At the r²SCAN level, LaRhAsO (space group P4/nmm) (remark: the magnetic order is undecided) shows a magnetic moment of 0.29 μB/formula unit.

According to LDA, FeMn (space group Pm-3m) (remark: other calculations of this phase find no net moment) has a magnetic moment of 2.86 μB/formula unit.

At the revTPSS level, BiSmCuO4 (space group I4mm) (remark: another spin order may be lower) shows a magnetic moment of 4.84 μB per formula unit.

At the LDA level, Fe3Rh5 (space group P4/mmm) (remark: other calculations of this phase find no net moment) shows a total magnetic moment of 6.07 μB per formula unit.

According to r²SCAN, Zr3Cu3O (space group Fd-3m) has a magnetic moment of 0.00 μB per formula unit.

According to r²SCAN+U, tetragonal tungsten trioxide (space group P4/ncc) has a total magnetic moment per formula unit of 0.00 μ_B.

According to r²SCAN, CaW3O9 (space group Cmcm) has a net moment per formula unit of 0.00 μB.

At the PBEsol+SOC level, Fe2PtCu8 (space group C2/m) (remark: another spin order may be lower) shows a net magnetic moment of 5.47 μB per formula unit.

According to PBEsol, Fe7Si (space group I4/mmm) has a magnetic moment of 13.63 μB per formula unit.

At the HSE06 level, Na2Ti3O7 (sodium trititanate) (space group P2_1/m) shows a magnetic moment of 0.00 μB/formula unit.

According to PBE, Li2NiIn (space group P-43m) has a total spin moment of 0.00 μB/formula unit.

According to r²SCAN+rVV10, Sn15RuTe16 (space group R3m) has a total spin moment per formula unit of 0.00 μB.